First-principles data

Calculations on HfTaInAl (P4mm) with HSEsol yield a volume of the conventional unit cell of 73.67 Å³ and a number of formula units Z of 1.